Computed values

W2Si in P-31m; r²SCAN; conventional cell volume: 159.3 Å³; number of atoms in the cell: 9
Nb6PbSb in Pm-3; r²SCAN; conventional cell volume (8 atoms): 150.3 Å³
Ba6Al2Te3O18 in Immm; r²SCAN; conventional cell volume: 783.6 Å³; number of atoms in the cell: 58
OsRh3 in R-3m; PBE; conventional cell volume (hexagonal axes): 169.3 Å³; number of formula units Z: 3